According to DFT (PBE), In4P3Cl3 (Cm) has a cell volume of 539.3 Å³ and a number of atoms in the cell of 20.

At the PET-MAD-S 1.6 (machine-learned potential) level, La4PtSeS2 (Imma) shows a volume of the conventional unit cell (32 atoms) of 861.0 Å³.

At the DFT (PBE) level, TaNb2N3 (Amm2) shows a cell volume of 257.5 Å³ and a number of atoms in the cell of 24.

According to PET-OMAD-S (machine-learned potential), Ge₅SiSn₂ (#160) has a volume of the unit cell (hexagonal axes) of 604.9 Å³, a number of formula units Z of 3 and a volume per atom of 25.21 Å³.

At the SevenNet-0 (machine-learned potential) level, Zr2CrFe3 (R-3m) (remark: not the ground state) shows a unit-cell volume (hexagonal axes) of 263.0 Å³ and a number of atoms in the cell of 18.

At the DFT (r2SCAN) level, LaNiP (#194) shows a unit cell volume (6 atoms) of 114.8 Å³ and a volume per atom of 19.14 Å³.

According to DFT (PBEsol), Hf₃Pd₄Zr₄ (#129) has a volume of the unit cell (Z = 2) of 416.0 Å³.

At the BLYP level, AlIrMgZr (#216) shows a unit cell volume of 279.3 Å³, a number of formula units Z of 4 and a volume per atom of 17.46 Å³.

At the MACE-MPA-0 (machine-learned potential) level, OSr (#194) shows a cell volume V (Z = 2) of 69.98 Å³.

At the SevenNet-0 (machine-learned potential) level, Li₂Na₃O₆Re (#5) shows a volume of the unit cell of 269.1 Å³ and a number of atoms in the cell of 24.

At the DFT (r2SCAN) level, TiVZn₄ (#123) shows a unit cell volume (6 atoms) of 85.20 Å³.

At the revPBE level, Cu₂MoTi (#47) shows a conventional cell volume (Z = 1) of 56.76 Å³.

According to r2SCAN-L, PdAg (Pmmn) has a cell volume V (Z = 2) of 65.62 Å³.

At the hybrid DFT (HSE06) level, Ag₆BaInSr (#156) shows a unit cell volume of 222.9 Å³ and a number of formula units Z of 1.

According to WC, Mg₂SnTe₄ (#121) has a volume of the conventional unit cell of 480.7 Å³ and a number of formula units Z of 2.

According to r2SCAN+D4, K2Te (Fm-3m) has a unit cell volume (Z = 4) of 542.7 Å³.